Computed values

Crystal	Space group	Method	Lightness (L*)	Color coordinate a*	Color parameter b*	Chroma C*
BiScSr	I4/mmm, no. 139	r²SCAN+rVV10	67	-5	-6	8